* ZnAsI (space group Cmcm): r²SCAN+D3(BJ) unit-cell volume 350.3 Å³, number of formula units Z 4, volume per atom 29.19 Å³
* Ho5Pt3 (space group P4/ncc): GGA-PBEsol unit-cell volume 739.5 Å³, number of atoms in the cell 32
* MgCrMoO4 (space group P-4m2): r²SCAN+U unit-cell volume 313.9 Å³, number of atoms in the cell 28, volume per atom 11.21 Å³
* PtNiAl2 (space group Pm-3m): EAM (force field) unit-cell volume 222.0 Å³, number of formula units Z 4
* WGeSiO6 (space group P2): LDA unit-cell volume (9 atoms) 135.5 Å³
* InSb2Se3S3 (space group P-3m1): r²SCAN+rVV10 unit-cell volume 464.0 Å³, number of atoms in the cell 18
* VSn (space group P6/mmm): r²SCAN unit-cell volume 122.9 Å³, number of formula units Z 3, volume per atom 20.48 Å³
* dhcp Pd (space group P6_3/mmc): GGA-PBEsol unit-cell volume (4 atoms) 58.24 Å³, volume per atom 14.56 Å³
* TaW3Cu2 (space group Cmmm): HISS unit-cell volume 179.4 Å³, number of formula units Z 2, volume per atom 14.95 Å³
* Cs2AuBi (space group Cmcm): GGA-PBEsol unit-cell volume 676.9 Å³, number of formula units Z 4
* Ni6Pt5 (space group P1): r²SCAN unit-cell volume (Z = 1) 143.2 Å³
* GaTi4N3 (space group P63/mmc): GGA-PBEsol unit-cell volume 175.2 Å³, number of formula units Z 2
* Mg2BiI (space group I-42d): r²SCAN unit-cell volume (Z = 4) 598.9 Å³
* ScAuZn2 (space group F-43m): r²SCAN unit-cell volume (Z = 4) 264.6 Å³, volume per atom 16.54 Å³
* Pb2NiTeO6 (space group Fm-3m): r²SCAN+U unit-cell volume 506.8 Å³, number of atoms in the cell 40
* W2NiB2 (space group Immm): r²SCAN unit-cell volume 102.2 Å³, number of formula units Z 2, volume per atom 10.22 Å³
* YRhSi (space group P4/nmm): PET-OMat-S (machine-learned potential) unit-cell volume (6 atoms) 113.5 Å³
* CaHg2Bi (space group I4/mmm): r²SCAN unit-cell volume (8 atoms) 214.7 Å³, volume per atom 26.84 Å³
* wurtzite MgTe: LDA unit-cell volume 131.7 Å³, number of atoms in the cell 4
* AuAg4 (space group I4/mmm): MACE-MPA-0 (machine-learned potential) unit-cell volume (10 atoms) 179.9 Å³
* Mg3HfNi8Ga4 (space group P-6m2): r²SCAN unit-cell volume (16 atoms) 221.9 Å³
* Ce2CoGe (space group P21/m): GGA-PBEsol unit-cell volume 163.9 Å³, number of formula units Z 2
* scheelite-type CaMoO4 (space group I4_1/a): PET-MAD-S 1.6 (machine-learned potential) unit-cell volume (24 atoms) 311.6 Å³, volume per atom 12.98 Å³
* LaPd2P2 (space group I4/mmm): r²SCAN unit-cell volume (Z = 2) 176.4 Å³, volume per atom 17.64 Å³
* Bi2CuCoO6 (space group Pnma): r²SCAN+U+rVV10 unit-cell volume 526.0 Å³, number of formula units Z 4
* AuSnBi (space group R-3m): rev-vdW-DF2 unit-cell volume (hexagonal axes, 18 atoms) 511.1 Å³, volume per atom 28.39 Å³
* ZrPt2Se3Te3 (space group P3m1): r²SCAN+rVV10 unit-cell volume (9 atoms) 220.5 Å³
* BaGe (space group Cmcm): PET-OMat-S (machine-learned potential) unit-cell volume 272.8 Å³, number of atoms in the cell 8
* TiNiGeSi (space group Pm): GGA-PBEsol unit-cell volume (Z = 2) 111.4 Å³, volume per atom 13.93 Å³
* Rb3SrCd2F9 (space group P-3m1): r²SCAN unit-cell volume (15 atoms) 276.6 Å³, volume per atom 18.44 Å³
* Sr3SeTe2 (space group C2/m): r²SCAN unit-cell volume 423.8 Å³, number of formula units Z 2, volume per atom 35.31 Å³
* NaBeAs (space group P6_3/mmc): PET-MAD-S 1.6 (machine-learned potential) unit-cell volume (6 atoms) 112.3 Å³